Computed values

Task: estimate the DFT (PBEsol) result for NaHZnSiO₄ (P2₁2₁2₁, orthorhombic) (+2.25% biaxial strain in the (100) plane).
Answer: cell volume per atom 11.9 Å3/atom

Q: What does HSEsol give for the (101̄0) facet of CaMgS₂ (R3̄m, rhombohedral) (4.5 Å film)?
A: The surface electron affinity χ is 2.58 eV.

Task: estimate the r2SCAN+rVV10 result for CdAu2O2 (I41/amd).
Answer: E_f -0.34 eV per atom

Task: estimate the Boltzmann equation in PET-MAD, on a structure that the potential relaxed and DFT didn't, with Ca's mass set to 173 result for CaZn₂N₂ (P3̄m1, trigonal) (temperature: 300, mass of: Ca, mass: 173.0).
Answer: MLIP-BTE ⟨κ_l⟩ at 300 K with one element assigned a different mass 7.95 W/(m·K), largest principal value of the MLIP-BTE lattice thermal conductivity tensor at 300 K after mass substitution on one element 8.78 W/(m·K), Boltzmann-transport lattice thermal conductivity κ_l along the poorest-conducting direction at 300 K from a machine-learned force field after mass substitution on one element 6.30 W/(m·K), MLIP-BTE phonon thermal conductivity anisotropy factor (highest/lowest direction) at 300 K with one element's atomic mass modified 1.39, directionally averaged lattice thermal conductivity of the isotopically pure crystal at 300 K from the Boltzmann transport equation using a machine-learned interatomic potential, with a modified mass for one element 8.23 W/(m·K) and MLIP-BTE average phonon linewidth normalized by frequency at 300 K with mass substitution on one element 2.4 %

Q: What does DFT (r2SCAN) give for K₂NbSbO₆ (Fm3̄m, cubic)?
A: The net magnetization is 0.00 μB per atom.

Task: estimate the SevenNet-0 (machine-learned potential) result for TiSiC₂ (P6₃mc, hexagonal).
Answer: cell volume per atom 11.8 Å3/atom

Task: estimate the DFT (r2SCAN) result for VW₄Re₄ (I4/mmm, tetragonal).
Answer: mass density 18.71 g/cm³, E_hull (compound itself excluded from the hull) 57 meV/atom, E_coh per atom 7.46 eV per atom and DOS at the Fermi level 0.60 per eV per atom

Q: What does DFT (r2SCAN) give for CuSbSe₂ (P3m1, trigonal)?
A: The minimum directional electron effective mass is 0.16 m_0, the maximum directional electron effective mass is 1.56 m_0, the DOS effective mass of electrons m_de is 0.30 m_0, the splitting between the lowest and next conduction bands at the conduction band minimum is 0.82 eV, the minimum energy separation to the next conduction band for states near the CBM is 0.75 eV and the hole effective mass in the lightest direction is 0.36 m_0.

Task: estimate the DFT (PBEsol) result for alpha-Sc.
Answer: room-temperature resistivity 41.5 uOhm cm
In experiments on it, the resistivity is 56.2 μΩ cm (α, 298 K).

Q: What does DFT (PBEsol) give for half-Heusler ZrCoSb (F4̄3m, cubic)?
A: The effective mass of electrons is 1.68 m_0.

Task: estimate the DFT (r2SCAN) result for HfNbC₂ (R3̄m, rhombohedral) (on the lattice of HfZrC2).
Answer: density of electronic states g(E) within roughly 0.2 eV on either side of the Fermi level 0.333 states/eV per atom, average electron speed at the Fermi level 6.251 10⁵ m/s, Drude plasma energy ħω_p averaged over directions 5.530 eV, in-plane Drude plasma frequency 5.459 eV, free-carrier plasma energy in the c direction 5.668 eV and product of resistivity and electron mean free path, averaged over directions 11.03 10⁻¹⁶ Ω m²

Task: estimate the DFT (r2SCAN) result for CuFe₂O₄ (Cm, monoclinic).
Answer: mass density 5.42 g/cm³, E_hull (compound itself excluded from the hull) 79 meV/atom, E_coh per atom 4.86 eV per atom and DOS at the Fermi level 0.14 per eV per atom
In experiments on CuFe2O4 (spinel, I41/amd), the density is 5.35 g/cm³ (slow-cooled).